Rb₂GdYTe₄ (rubidium gadolinium yttrium telluride) (No. 164) | HSE06 hybrid DFT | calculated band-gap energy 2.0 eV
PtTe₂/WSSe bilayer | r²SCAN+rVV10 with HSE06 band edges (remark: this method failed a lab check: barrier for holes) | E_v(WSSe) - E_v(PtTe₂) -0.678 eV
Li₂YNpF₈ (lithium yttrium neptunium fluoride) (No. 82) | r2SCAN meta-GGA | magnitude of m_s(Np) with SOC 3.36 μB | total spin magnetic moment with spin-orbit coupling 3.88 μB per formula unit
YSeF (P21/m), N on Se's site, site 2e at 0.59 0.25 0.77, in the growth that favours it most | r²SCAN with HSE06 band edges | ΔH_f (E_F = E_VBM + E_g/2) 1.47 eV
ZnO(0001̄)/Mo₂N interface | r2SCAN meta-GGA | interface energy per unit area 0.41 J/m²
AgInC₄N₄ (No. 215) | r²SCAN+D3(BJ)-ATM | relative permittivity ε_r (electronic contribution, averaged over directions) 2.191 | direction-averaged n(0) 1.480 | refractive index difference n_e − n_o 0.000
Ca₃Mg₂Au₂P₄ (calcium magnesium gold phosphide) (No. 164) | r2SCAN meta-GGA | real part ε_1 of the complex permittivity for 633 nm light 13 | optical dielectric constant (imaginary part, 633 nm) 2.9
GaAlTe₃ (gallium aluminum telluride) (No. 9) | GGA-PBEsol (remark: doubtful) | static k value 13
HfTiGe₂O₈ (No. 44) | optB88-vdW | calculated minimum vertical band gap 1.577 eV
CsSr2UO5 (Immm) | r²SCAN+U | magnitude of the Sr quadrupole coupling constant 46.7 MHz | highest nuclear quadrupole resonance frequency of strontium 7.79 MHz
Mn(SCN)₂·4H₂O (No. 14) | HSE06 hybrid DFT | calculated smallest direct band-gap energy E_g,dir 5.09 eV
AlSiS (No. 166), temperature: 300 K | r²SCAN+rVV10 | phononic part of the thermal conductivity for heat flow along the crystallographic a axis 42 W/(m·K) | κ_L,b 42 W/(m·K) | lattice thermal conductivity along [001] 3.4 W/(m·K)
Fe4Te3Se (P1) | r²SCAN+rVV10 | 44 component of the elastic stiffness tensor in Voigt notation 12.0 GPa | 55 component of the elastic stiffness tensor in Voigt notation 28.0 GPa | 66 component of the elastic stiffness tensor in Voigt notation 13.3 GPa | 14 component of the elastic stiffness tensor in Voigt notation -0.3 GPa | 15 component of the elastic stiffness tensor in Voigt notation -0.5 GPa | 16 component of the elastic stiffness tensor in Voigt notation -1.1 GPa
BaSrPtO4 (I4mm) | HSE06 hybrid DFT | calculated smallest direct band-gap energy E_g,dir 1.21 eV | calculated band gap in the presence of spin-orbit coupling 0.79 eV | calculated lowest direct bandgap including spin-orbit interaction 1.35 eV
C₁₆H₁₄Ag₂CuN₆ (No. 15) | r²SCAN+rVV10 | effective mass of holes in the [101] direction 0.40 m_0 | hole mass m_h at 10 degrees from [101̄] 16 m_0 | b-axis hole effective mass 29 m_0
Ca₅Zn₄Al intermetallic (No. 123) | r2SCAN meta-GGA | wavelength of the dip in R(λ) 650 nm | reflectance at the dip 48 %